Calculated properties

## Rb24La7YSb16O48 (space group P-3m1, trigonal)
DFT (r2SCAN) results
magnetic moment: 0.00 μB per formula unit

## Tc6NiSn (space group P-6m2, hexagonal)
DFT (PBEsol) results
magnetic moment: 0.00 μB per formula unit

## NaPrTc2O6 (space group R32)
DFT (r2SCAN) results
remark: 4f moments left out
magnetic moment: 0.00 μB per formula unit

## LiGeTaO5 (space group P21/c)
DFT (r2SCAN) results
magnetic moment: 0.00 μB per formula unit

## MgSnN2 (space group R-3m, rhombohedral)
r2SCAN+rVV10 results
magnetic moment: 0.00 μB per formula unit

## NaAgFeBr4 (space group P2/m)
PBEsol+SOC results
remark: another spin order may be lower
magnetic moment: 4.00 μB per formula unit

## MgZnCrO4 (space group P4322, tetragonal)
PBE+U results
remark: another spin order may be lower
magnetic moment: 2.00 μB per formula unit

## K2LiCr3H12 (space group Pmna, orthorhombic)
DFT (r2SCAN) results
magnetic moment: 0.00 μB per formula unit

## Fe7Ga5Al19 (space group R3, rhombohedral)
DFT (r2SCAN) results
magnetic moment: 0.00 μB per formula unit

## ZrWI7 (space group Cm, monoclinic)
r2SCAN+rVV10 results
magnetic moment: 0.00 μB per formula unit

## NdTmSiO5 (space group C2/c, monoclinic)
DFT (r2SCAN) results
remark: 4f moments left out
magnetic moment: 0.00 μB per formula unit

## chalcopyrite AgInSe2 (space group I-42d, tetragonal)
DFT (r2SCAN) results
magnetic moment: 0.00 μB per formula unit

## Mn8GaGe3 (space group Amm2, orthorhombic)
optPBE-vdW results
remark: another spin order may be lower
magnetic moment: 21.69 μB per formula unit

## Sc2Ni2Sn (space group P4/mbm)
BEEF-vdW results
magnetic moment: 0.00 μB per formula unit

## CaSi(BO3)2 (space group R-3, rhombohedral)
hybrid DFT (HSE06) results
magnetic moment: 0.00 μB per formula unit

## TiAuAl (space group I4mm, tetragonal)
DFT (r2SCAN) results
magnetic moment: 0.00 μB per formula unit

## ThGeTe (space group I4/mmm, tetragonal)
DFT (r2SCAN) results
magnetic moment: 0.00 μB per formula unit

## MgMnTe2 (space group P-3m1, trigonal)
WC results
remark: not the ground state
magnetic moment: 4.89 μB per formula unit

## BaIrSiO6 (space group P312, trigonal)
DFT (LDA) results
remark: another spin order may be lower
magnetic moment: 0.73 μB per formula unit

## CoGaCrS4 (space group P3m1)
r2SCAN+rVV10 results
magnetic moment: 0.00 μB per formula unit

## Ni21Sn2P6 (space group Fm-3m, cubic)
DFT (PBE) results
magnetic moment: 0.00 μB per formula unit

## Rb3NaCoH6 (space group R-3m, rhombohedral)
DFT (r2SCAN) results
magnetic moment: 0.00 μB per formula unit

## Rb4IrO4 (space group C2/m, monoclinic)
DFT (LDA) results
remark: other calculations of this phase find no net moment
magnetic moment: 3.00 μB per formula unit

## TiTa2C3 (space group Immm, orthorhombic)
DFT (r2SCAN) results
magnetic moment: 0.00 μB per formula unit

## GaAlO3 (space group R32, rhombohedral)
r2SCAN+rVV10 results
magnetic moment: 0.00 μB per formula unit

## GeIr4Te7 (space group R3, rhombohedral)
DFT (r2SCAN) results
magnetic moment: 0.00 μB per formula unit

## UMgSn (space group I4/mmm)
DFT (PBE) results
magnetic moment: 0.00 μB per formula unit

## Ba2Zn3F10 (space group C2/m, monoclinic)
r2SCAN+rVV10 results
magnetic moment: 0.00 μB per formula unit

## Cu2O (space group Fd-3m, cubic)
DFT (r2SCAN) results
magnetic moment: 0.00 μB per formula unit

## α-MnAs
SCAN results
magnetic moment: 3.43 μB per formula unit

## BiCu16B15Se32 (space group I-4)
r2SCANh results
magnetic moment: 0.00 μB per formula unit

## KCoO2 (space group P4/nmm)
rev-vdW-DF2+U results
remark: not the ground state
magnetic moment: 4.0 μB per formula unit